AuHS (C2/m, No. 12) was studied in r²SCAN+D4, where its unit-cell volume equals 225.6 Å³ and its number of formula units Z equals 4.

LaN2TaTe (P4mm, No. 99) was studied in DFT (r2SCAN), where its unit-cell volume equals 104.1 Å³ and its number of atoms in the cell equals 5.

InAl4NAs4 (Imm2) was studied in r²SCAN+SOC, where its unit-cell volume (20 atoms) equals 410.5 Å³.

GaN27Sc18Y8 (P3m1, No. 156) was studied in hybrid DFT (HSE06), where its unit-cell volume (Z = 1) equals 659.9 Å³ and its volume per atom equals 12.22 Å³.

N8Nb3Ta5 (Amm2, No. 38) was studied in hybrid DFT (HSE06), where its unit-cell volume (32 atoms) equals 335.3 Å³.

Within DFT (r2SCAN), PbGe13 (I-4m2) is found to have a unit-cell volume (Z = 2) of 672.4 Å³ and a volume per atom of 24.01 Å³.

Within DFT (r2SCAN), FePt2Zr5 (Pbam, No. 55) is found to have a unit-cell volume (16 atoms) of 316.3 Å³ and a volume per atom of 19.77 Å³.

Within DFT (r2SCAN), Na2CdGeS4 (I-42m) is found to have a unit-cell volume (16 atoms) of 341.3 Å³.

Ni2AgGa (I4/mmm) was studied in DFT-PBEsol, where its unit-cell volume equals 101.2 Å³ and its number of atoms in the cell equals 8.

Pb6Te3SeS2 (Pmmm) was studied in DFT-PBEsol, where its unit-cell volume equals 360.8 Å³ and its number of formula units Z equals 1.

Within DFT (r2SCAN), La3Tl (Pm-3m, No. 221) is found to have a unit-cell volume of 130.9 Å³ and a number of atoms in the cell of 4.

PbHg2S2Se (Cmc21) was studied in DFT (r2SCAN), where its unit-cell volume equals 714.9 Å³, its number of formula units Z equals 4 and its volume per atom equals 29.79 Å³.